formula & space group & theory & result \\
\hline
TiAu5As & P4/mmm, No. 123 & r2SCAN & conventional cell volume 130.3 Å³; number of formula units Z 1 \\
Ba3Si2B6O16 & P-1 & r2SCAN & conventional cell volume (27 atoms) 312.7 Å³ \\